## 2H-molybdenum disulphide (P6_3/mmc), C_{S}-F_{S}
HSE results
remark: at or just beyond a band edge in HSE06
ε(+1/0) − E_v: -0.05 eV
donor ionization energy (+1/0): 1.49 eV
ε(-2/-3) − E_v: 1.48 eV
E_c − ε(-2/-3): -0.04 eV

## Cd2HgMgSe4 (I-42m), Li_{Mg} defect
r2SCAN+rVV10 with HSE06 band edges results
ε(+1/-1) − E_v: 0.33 eV
E_c − ε(+1/-1): 1.28 eV

## TaKS5 (P2_1/c), Br_{S} defect, reduced coordinates (0.45, 0.08, 0.05), position 4e
DD-RSH-CAM results
ε(+1/0) − E_v: 1.75 eV
donor ionization energy (+1/0): 1.23 eV
acceptor ionization energy (0/-1): 1.90 eV
E_c − ε(0/-1): 1.08 eV

## amorphous O-Ti (33.3 at.% Ti, balance O), C_{Ti} defect, ⟨…⟩ over sites
HSE results
remark: this method failed its lab check; a learned potential made the glass; the carrier often lies away from the defect
ε(+1/0) − E_v: 1.14 eV
donor ionization energy (+1/0): 3.10 eV
acceptor ionization energy (0/-1): 3.45 eV
E_c − ε(0/-1): 0.79 eV
ε(-1/-2) − E_v: 3.69 eV
E_c − ε(-1/-2): 0.55 eV

## podlesnoite (BaCa2C2O6F2), La_{Ca} defect
HSE results
ε(+1/-1) − E_v: 4.74 eV
E_c − ε(+1/-1): 2.04 eV

## SnInNaS4 (I-4), F_{S} defect
r2SCAN+rVV10 with HSE06 band edges results
remark: further charges may be stable
ε(+1/-1) − E_v: 2.09 eV
E_c − ε(+1/-1): 1.08 eV

## MgB12C2 (Imma), P_{C} defect
r2SCAN with HSE06 band edges results
ε(+1/0) − E_v: 2.89 eV
donor ionization energy (+1/0): 0.05 eV

## chalcopyrite AGSe, V_{Ga} defect
r2SCAN+rVV10 with HSE06 band edges results
remark: further charges may be stable
ε(+2/-1) − E_v: 0.08 eV
E_c − ε(+2/-1): 1.35 eV

## scandium niobate (Pnc2), W_{Nb} defect
HSE results
ε(+1/0) − E_v: 3.69 eV
donor ionization energy (+1/0): 1.23 eV
acceptor ionization energy (0/-1): 4.60 eV
E_c − ε(0/-1): 0.32 eV

## hexagonal lithium peroxide (P6_3/mmc), H_{i} defect
r2SCAN with HSE06 band edges results
ε(+1/0) − E_v: 0.33 eV
donor ionization energy (+1/0): 4.11 eV
acceptor ionization energy (0/-1): 1.24 eV
E_c − ε(0/-1): 3.20 eV

## K2NiF4-type calcium orthogermanate (I4/mmm), Al_{Ge} defect
r2SCAN with HSE06 band edges results
remark: further charges may be stable
acceptor ionization energy (0/-1): 1.07 eV
E_c − ε(0/-1): 4.01 eV

## monoclinic zirconium dioxide (P2_1/c), Cl_{O}-O_{i}
PBE0 results
remark: Cl_O–O_i(+5) has rearranged away from the named sites; the host may rearrange around Cl_O–O_i(+5); Cl_O–O_i(+5) may not be converged; Cl_O–O_i(+3) has rearranged away from the named sites
ε(+5/+3) − E_v: 0.73 eV

## titanite-type CaGe2O5 (C2/c), H_{i} defect
DD-RSH-CAM results
ε(+1/-1) − E_v: 5.53 eV
E_c − ε(+1/-1): 0.84 eV

## zinc-blende GaAs (F-43m), Cl on As's site
r2SCAN with HSE06 band edges results
remark: further charges may be stable
ε(+2/0) − E_v: 1.04 eV
E_c − ε(+2/0): 0.32 eV

## ReBa2LiN4 (P2_1/m), V_{Re} defect
HSE results
ε(+3/+2) − E_v: 1.06 eV
E_c − ε(+3/+2): 1.76 eV
ε(+2/+1) − E_v: 1.39 eV
E_c − ε(+2/+1): 1.43 eV

## 4H-silicon carbide, Si_{C}-O_{i}
r²SCAN results
remark: the host may rearrange around Si_C–O_i(+4); Si_C–O_i(+4) may not be converged
ε(+4/+2) − E_v: -0.10 eV

## low-temperature Ru2Ge3, B_{Ge} defect, 8d: 0.17, 0.07, 0.59
r2SCAN with HSE06 band edges results
acceptor ionization energy (0/-1): 0.00 eV
E_c − ε(0/-1): 0.87 eV

## Zn4Cu2Sr9O14 (C2/m), Fe_{Zn} defect, Wyck. 4i, x/a = 0.39, y/b = 0, z/c = 0.8
r2SCAN with HSE06 band edges results
ε(+1/0) − E_v: 2.63 eV
donor ionization energy (+1/0): 1.00 eV

## gamma-Y2Si2O7 (P21/c), interstitial Si
r2SCAN with HSE06 band edges results
remark: further charges may be stable
ε(+4/+2) − E_v: 3.13 eV
E_c − ε(+4/+2): 3.59 eV
ε(+2/+1) − E_v: 3.90 eV
E_c − ε(+2/+1): 2.83 eV
ε(+1/0) − E_v: 4.35 eV
donor ionization energy (+1/0): 2.38 eV

## CuSrSF (P4/nmm), vanadium-for-Cu substitution
HSE results
ε(+2/+1) − E_v: 0.49 eV
E_c − ε(+2/+1): 2.38 eV
ε(+1/0) − E_v: 1.68 eV
donor ionization energy (+1/0): 1.19 eV
acceptor ionization energy (0/-1): 2.46 eV
E_c − ε(0/-1): 0.41 eV

## Sr2Zr3O8 (C2/m), interstitial H
HSE results
ε(+1/-1) − E_v: 4.29 eV
E_c − ε(+1/-1): 1.21 eV

## chalcopyrite cadmium silicon arsenide, Co_{Cd} defect
r2SCAN with HSE06 band edges results
acceptor ionization energy (0/-1): 0.97 eV
E_c − ε(0/-1): 0.45 eV

## corundum-type indium(III) sulfide, V_{S} defect
r2SCAN with HSE06 band edges results
ε(+2/+1) − E_v: 1.37 eV
E_c − ε(+2/+1): 0.02 eV
ε(+1/0) − E_v: 1.39 eV
donor ionization energy (+1/0): 0.00 eV

## bismuth tetratitanate (C2/c), Pb_{Bi} defect
DD-RSH-CAM results
ε(+1/-1) − E_v: 1.23 eV
E_c − ε(+1/-1): 3.22 eV

## Lu4Ba3O9 (R3), F_{O} defect, 9b site (0.0, 0.54, 0.58)
r2SCAN with HSE06 band edges results
remark: further charges may be stable
ε(+1/0) − E_v: 4.56 eV

## Ho2Si4CN6 (P2_1/c), B_{C} defect
HSE results
remark: 4f levels left out
ε(+2/+1) − E_v: 0.02 eV
E_c − ε(+2/+1): 4.40 eV
ε(+1/0) − E_v: 0.61 eV
donor ionization energy (+1/0): 3.82 eV
acceptor ionization energy (0/-1): 1.09 eV
E_c − ε(0/-1): 3.33 eV

## BaSi7N10 (Pc), Si_{i} defect
DD-RSH-CAM results
ε(+2/+1) − E_v: 3.38 eV
E_c − ε(+2/+1): 2.93 eV
ε(+1/0) − E_v: 4.13 eV
donor ionization energy (+1/0): 2.18 eV
ε(0/-2) − E_v: 4.82 eV
E_c − ε(0/-2): 1.49 eV

## SnPbTe2 (R3m), V_{Sn} defect
r2SCAN+rVV10 with HSE06 band edges results
acceptor ionization energy (0/-1): 0.01 eV
E_c − ε(0/-1): 0.52 eV
ε(-1/-2) − E_v: 0.02 eV
E_c − ε(-1/-2): 0.50 eV

## SnTe3O8 (Ia-3), interstitial H
HSE results
ε(+1/-1) − E_v: 3.91 eV
E_c − ε(+1/-1): 0.74 eV

## CaPdP2O7 (Imma), F on O's site, site 8h at 0 0.06 0.7
HSE results
ε(+1/0) − E_v: 1.39 eV
donor ionization energy (+1/0): 0.99 eV

## BaHf2O5 (C2/m), Ba vacancy, site 2a at 0 0 0
HSE results
remark: further charges may be stable
ε(+2/+1) − E_v: 0.42 eV
E_c − ε(+2/+1): 4.69 eV
ε(+1/-2) − E_v: 0.85 eV
E_c − ε(+1/-2): 4.26 eV

## c-indium(III) oxide, Sr_{In} defect, 8a (0, 0, 0)
HSE results
acceptor ionization energy (0/-1): 0.63 eV
E_c − ε(0/-1): 1.96 eV